DFT results

Ge<sub>2</sub>Sn in No. 141; DFT (PBEsol); lowest zone-center optical phonon frequency (negative if imaginary) 48.75 cm⁻¹; average linear thermal expansion coefficient at 300 K 5.355 ppm/°C; Grüneisen γ(300 K) 0.611; heat capacity at constant pressure (300 K) 71.10 J/(mol K); S(298.15 K) 112.11 J/(mol K)